Computed values

kermesite (Sb2OS2), antisite sulfur on the antimony sublattice (S_{Sb}), 2i site at (0.01, 0.16, 0.13), under the growth conditions most favorable for the defect by r2SCAN+rVV10 with HSE06 band edges -> formation energy with Fermi level in mid gap 2.15 eV
Cu (001)/Ta-terminated Ta2N (0001) (ε-Fe2N structure) by r2SCAN+rVV10 -> work of separation 4.41 J/m², work of adhesion (at most twice the metal's surface energy) 4.04 J/m², contact angle 0 degrees, spacing 1.99 Å
Sr3Te2Se (space group P-3m1), (10-10) surface, ending in half a plane of SrSe over SrTe, from the bulk band edges by HSE -> surface electron affinity 2.29 eV
AlAs0.9375P0.0625/Ge on Ge(110) by HSE06 + spin-orbit coupling -> hole barrier from the first layer into the second -1.293 eV, theoretical first layer's gap 1.984 eV, theoretical second layer's gap 0.716 eV
tetragonal CdAs2 (space group I4122), arsenic-site oxygen (O_{As}) by DD-RSH-CAM (remark: further charges may be stable) -> transition level above valence band (+1/0) 0.93 eV, transition level below conduction band (+1/0) 0.00 eV
cubic Bi4Ca3 (space group I-43d) by r2SCAN+rVV10 -> density 7.11 g/cm³, energy above competing phases 210 meV/atom, cohesive energy 3.00 eV/atom, states at Fermi level 0.67 per eV per atom
Ca3YZr2N6 (space group C2/m) by r²SCAN -> reflectance (450 nm) 22 %, reflectance (550 nm) 30 %, reflectance (633 nm) 27 %, reflectance (650 nm) 26 %
Zn5Al3 (space group R-3m) by r²SCAN -> elastic constant (C11) 115 GPa, elastic constant (C12) 55.3 GPa, elastic constant (C13) 83.8 GPa, elastic constant (C33) 122 GPa, elastic constant (C44) 57.5 GPa, elastic constant (C14) -20.0 GPa
monoclinic GeSe2O6 (space group P21/c), germanium-site aluminum (Al_{Ge}) by DD-RSH-CAM -> transition level above valence band (0/-1) 1.99 eV, transition level below conduction band (0/-1) 5.82 eV
orthorhombic GaCr2Mo (space group Ama2) by r²SCAN -> largest spin moment within a sphere 2.36 μB, mean spin splitting in the top 1 eV of filled states 0.144 eV, mean spin splitting in the bottom 1 eV of empty states 0.11 eV, largest spin polarisation of a current 22 %, best other order less best altermagnet 37 meV per magnetic atom
tetragonal InLaAs (space group P4/nmm) by r2SCAN+rVV10 -> mean Bader basin volume (La) 23.3 Å³, mean Bader basin volume (In) 28.7 Å³, mean Bader basin volume (As) 32.6 Å³
trigonal TcRhAcO6 (space group P312) by r2SCAN shifted to the HSE06 gap -> refractive index at 589 nm (across c) 1.76, refractive index at 589 nm (along c) 2.39